DFT results

| formula | symmetry | system | functional | remark | surface ionization energy [eV] |
|---|---|---|---|---|---|
| (2 0 1̄)-oriented ordered CdSnSb₀.₅P₁.₅ surface | No. 5 | half a plane of P termination above Cd, from the bulk band edges | HSE06 | - | 5.21 |
| Ga4Se3S | C2/m | sheet, 3 layers | PBEsol+D3(BJ) | doubtful | 5.38 |
| Sc2GeO5 | C2/c | (100) surface | r2SCAN | - | 6.79 |
| (101̄4)-oriented RbTbSe₂ surface | No. 166 | Se termination above RbTb, from the bulk band edges | r2SCAN+rVV10 | 4f levels left out | 4.81 |
| (0 1 1)-oriented Li₅NBr₂ surface | No. 71 | LiBr termination above Li, from the bulk band edges | r2SCAN | - | 4.04 |
| lithium orthotantalate (Li₃TaO₄) | No. 13 | (1 1 1̄) face, Li₂O termination above LiO, 2 O, LiTa, 2 O, Ta and LiO, from the bulk band edges | HSE06 | - | 7.29 |
| Ag2CdSiTeS3 | Cm | (110) surface, ending in half a plane of Te over Cd, from the bulk band edges | HSE06 | - | 5.60 |
| (112̄0)-oriented LaAgO₂ surface | No. 194 | LaAgO₂ termination above LaAgO₂, from the bulk band edges | HSE06 | - | 5.23 |
| (0 1 0)-oriented Rb₂PdO₂ surface | No. 71 | 9.2-Å-thick slab | PBEsol | - | 2.90 |
| (1 0 0)-oriented MgCuZn₂Se₄ surface | No. 121 | 11.2-Å-thick slab | PBEsol | - | 5.14 |
| (213̄4)-oriented ordered Sr₀.₅Ca₀.₅Te surface | No. 166 | SrCaTe₂ termination above SrCaTe₂, from the bulk band edges | HSE06 | - | 4.89 |
| (0 1 0)-oriented β-rhenium tetrachloride surface | - | Cl termination above Cl, from the bulk band edges | r2SCAN+rVV10 | - | 6.67 |